Computed values

| crystal | symmetry | method | onset of direct absorption at 1 per μm [eV] | calculated onset above band gap [eV] | onset of direct absorption at 10 per μm [eV] | direct absorption at 589 nm [per μm] | efficiency of an ideal solar cell 0.5 μm thick by direct absorption [%] |
|---|---|---|---|---|---|---|---|
| Na2TlLaCl6 | R3, no. 146 | r2SCAN+rVV10 shifted to the HSE06 gap | 5.49 | 0.03 | 6.14 | 0.00 | 0.0 |